DFT results

- Co<sub>10</sub>SnB<sub>3</sub> (space group Fm-3m, no. 225): r²SCAN electrons per atom (filled shells, Co 3d) 7.8, band centre from the Fermi level (filled shells, Co 3d) -2.31 eV, electrons per atom (filled shells, Sn 5s) 1.4, band centre from the Fermi level (filled shells, Sn 5s) -8.83 eV, electrons per atom (filled shells, Sn 5p) 3.0, band centre from the Fermi level (filled shells, Sn 5p) -4.49 eV